Simulation summary

When KCuTe (P-6m2, No. 187) is calculated with DFT-PBEsol, the unit cell volume is 84.32 Å³, the number of atoms in the cell is 3 and the volume per atom is 28.11 Å³.
We ran PET-OMat-S (machine-learned potential) on NbMo3Co4Si4 (Pm) and found that its cell volume V (12 atoms) is 153.9 Å³.
When ReSSe (R3m, No. 160) is calculated with r²SCAN+rVV10, the unit cell volume (hexagonal axes) is 170.7 Å³ and the number of atoms in the cell is 9.
We ran DFT-r2SCAN on HfZrN (P-3m1) and found that its volume of the conventional unit cell is 95.70 Å³ and its number of atoms in the cell is 6.
When W3MoS8 (P-6m2) is calculated with HSE06+D3, the unit cell volume is 200.8 Å³ and the number of formula units Z is 1.
When HfTi2SnO7 (Cm) is calculated with DFT-r2SCAN, the conventional cell volume is 276.1 Å³ and the number of atoms in the cell is 22.
When SrCa12Bi4Se2Br10 (I4/mmm, No. 139) is calculated with DFT-r2SCAN, the volume of the conventional unit cell (58 atoms) is 1893 Å³.
We ran DFT-r2SCAN on Mg2ZrCu (P4/nmm) and found that its unit cell volume (Z = 2) is 156.8 Å³ and its volume per atom is 19.60 Å³.